Crystal; Symmetry; Method; Relaxation strain of the exfoliated layer [%]; Basal spacing of the crystal [angstrom]; min. interlayer contact length [angstrom]
TaBS; R-3m; r2SCAN+rVV10; 0.0; 9.49; 3.61
Ta10SeS3; P4mm; r2SCAN+rVV10; 0.0; 22.23; 3.46
TaP2Se6; R3; r2SCAN+rVV10; 0.4; 6.48; 3.74